Simulation summary

* Fe2Te4O11 (space group P21/c): r2SCAN+U spacing between the uppermost valence band and the next one of like spin 0.00 eV
* ZnMn2O4 (space group Fddd): r2SCAN+U spacing between the uppermost valence band and the next one of like spin 0.12 eV
* trigonal KZnPuCl6 (space group P-31c): r2SCAN+rVV10 spacing between the uppermost valence band and the next one of like spin 0.00 eV, energy offset to the valence-band maximum of the other spin channel 2.45 eV
* Mg5MnO6 (space group C2/m): r2SCAN+U spacing between the uppermost valence band and the next one of like spin 0.00 eV
* MnV2O5 (space group Cmcm): r2SCAN+U spacing between the uppermost valence band and the next one of like spin 0.00 eV
* pyrochlore Tm2Ru2O7: r2SCAN meta-GGA spacing between the uppermost valence band and the next one of like spin 0.02 eV
* monoclinic Ba4LaRu3O12 (space group C2/m): r2SCAN meta-GGA spacing between the uppermost valence band and the next one of like spin 0.26 eV
* rhombohedral Na4Cr3NpS8 (space group R-3m): r2SCAN meta-GGA spacing between the uppermost valence band and the next one of like spin 0.25 eV
* cubic Cu6CrO8 (space group Pm-3): r2SCAN+U spacing between the uppermost valence band and the next one of like spin 0.10 eV
* monoclinic Ag3PuBr7 (space group Cm): r2SCAN+rVV10 spacing between the uppermost valence band and the next one of like spin 0.01 eV
* monoclinic CaCuCrS3 (space group P2_1/m): r2SCAN meta-GGA spacing between the uppermost valence band and the next one of like spin 0.00 eV
* tetragonal Rb2USCl5 (space group I4mm): r2SCAN+U spacing between the uppermost valence band and the next one of like spin 0.00 eV
* CePI (space group C2/m): r2SCAN+rVV10 spacing between the uppermost valence band and the next one of like spin 0.05 eV
* triclinic Ca2MnCr2O8·2H2O (space group P-1): r2SCAN+U spacing between the uppermost valence band and the next one of like spin 0.00 eV
* lithiophilite (LiMnPO4): r2SCAN+U spacing between the uppermost valence band and the next one of like spin 0.01 eV
* rhombohedral RbGdSeS (space group R3m): r2SCAN+rVV10 spacing between the uppermost valence band and the next one of like spin 0.01 eV
* GdOF (space group R-3m): r2SCAN meta-GGA spacing between the uppermost valence band and the next one of like spin 0.21 eV
* MnNbF6 (space group P-1): r2SCAN+U spacing between the uppermost valence band and the next one of like spin 2.28 eV
* rhombohedral Ce2SiCl2 (space group R-3m): r2SCAN+rVV10 spacing between the uppermost valence band and the next one of like spin 0.00 eV
* triclinic MnIn2SeS3 (space group P1): r2SCAN+rVV10 spacing between the uppermost valence band and the next one of like spin 0.10 eV
* orthorhombic MgAlCrS4 (space group Imma): r2SCAN meta-GGA spacing between the uppermost valence band and the next one of like spin 0.00 eV
* monoclinic Bi7Fe3Ti3O21 (space group Cm): r2SCAN+U spacing between the uppermost valence band and the next one of like spin 0.13 eV
* C4H6MnO6 (space group P212121): r2SCAN+U+rVV10 spacing between the uppermost valence band and the next one of like spin 0.00 eV
* triclinic MnAlO3 (space group P-1): r2SCAN+U spacing between the uppermost valence band and the next one of like spin 0.90 eV
* rhombohedral Na3Ce3ThS8 (space group R-3m): r2SCAN+rVV10 spacing between the uppermost valence band and the next one of like spin 0.00 eV, energy offset to the valence-band maximum of the other spin channel 0.03 eV
* Rb3Mn2SnCl9 (space group P-3m1): r2SCAN+U+rVV10 spacing between the uppermost valence band and the next one of like spin 1.21 eV
* tetragonal RaCuFeCmO5 (space group P4mm): r2SCAN+U spacing between the uppermost valence band and the next one of like spin 0.50 eV
* HoFeTeO6 (space group P-31c): r2SCAN+U spacing between the uppermost valence band and the next one of like spin 0.00 eV
* triclinic Rb2UBrCl6 (space group P1): r2SCAN+U spacing between the uppermost valence band and the next one of like spin 0.14 eV, energy offset to the valence-band maximum of the other spin channel 0.02 eV
* tetragonal KMnClF2 (space group P4/mmm): r2SCAN+U spacing between the uppermost valence band and the next one of like spin 0.31 eV
* monoclinic Na3Y2PuS6 (space group C2/m): r2SCAN meta-GGA spacing between the uppermost valence band and the next one of like spin 0.09 eV, energy offset to the valence-band maximum of the other spin channel 1.49 eV
* monoclinic Fe2PdI8 (space group C2/m): r2SCAN+U+rVV10 spacing between the uppermost valence band and the next one of like spin 0.00 eV